Simulation summary

hybrid DFT (HSE06) run on Al4Ag3InCo2 (Amm2, #38) (remark: another spin order may be lower) finished: magnetic moment = 1.44 μB per formula unit
r2SCAN+U run on NpCa2RbBr8 (P2/m, #10) finished: magnetic moment = 4.00 μB per formula unit
DFT (r2SCAN) run on ZrV4Mn5 (P4/mmm) finished: magnetic moment = 3.77 μB per formula unit
HSE06+D3(BJ) run on VSn4Se10 (C2/m) (remark: another spin order may be lower) finished: magnetic moment = 1.05 μB per formula unit